| compound | symmetry | system | functional | vibrational entropy at 600 K from SCPH with a machine-learning potential [J/(mol K)] | lowest temperature of dynamical stability from SCPH with an MLIP [K] | MLIP-based SCPH anharmonicity σ at T = 600 K excluding zero-point fluctuations |
|---|---|---|---|---|---|---|
| tungstic oxide (WO3) | No. 130 | temperature: 600 | PET-OMAD, anharmonic (SCPH), on a structure that the potential relaxed and DFT didn't | 135.2 | 230 | 0.40 |